Calculated properties

According to r2SCAN+rVV10, a-Zn0.71Sn0.29Ox (remark: a learned potential made the glass) has a phonon entropy S_ph (T = 300 K) of 2.67 k_B per atom and a vibrational zero-point energy of 61.3 meV atom⁻¹.